First-principles data

Compound; System; Functional; Remark; net magnetic moment of the defect with charge -2 [μ_B]; net magnetic moment of the defect with charge -3 [μ_B]
rutile GeO2; V_{Ge}–F_{O}; HSE; F_O–v_Ge can rearrange into a lower defect; 1; 0